When ordered ZrW0.5Mo1.5 [R-3m] is calculated with PBEsol+DMFT, the γ_el is 3.801 mJ/(mol K²).